Calculated properties

r2SCAN run on FeRh6Cu (P4/mmm) finished: computed bandgap = 0.00 eV
r2SCAN run on Pd2Si3 (P6_3/mmc), uniaxially strained by +2.4% along [0001] finished: lattice constant a = 3.828 angstrom, length of lattice vector c = 12.49 angstrom, ρ = 6.227 g/cm^3, avg. NN distance rNN = 2.479 angstrom, shortest bond length from Si to its first coordination sphere = 2.453 angstrom, distance from silicon to the furthest atom in its first coordination sphere = 2.585 angstrom